Simulation summary

r²SCAN+rVV10 gives monoclinic Y2HoK3Se6 [C2/m] a nearest neighbours (Ho–Se) of 2.86 Å, a nearest neighbours (Y–Se) of 2.88 Å and a nearest neighbours (K–Se) of 3.26 Å.

r²SCAN+U+rVV10 predicts that C12H24Cl2N4NiO18Sr2 [P-1] has a nearest neighbours (O–H) of 0.97 Å, a nearest neighbours (C–H) of 1.08 Å, a nearest neighbours (C–O) of 1.24 Å, a nearest neighbours (C–N) of 1.33 Å, a nearest neighbours (Ni–N) of 2.04 Å and a nearest neighbours (H–Cl) of 2.06 Å.